Crystal & Symmetry & Method & E$_{f}$ [eV per atom] \\
\hline
Cs$_{2}$Li$_{4}$Br$_{3}$Cl$_{3}$ & I222 & PET-OMAD-S (machine-learned potential) & -1.80 \\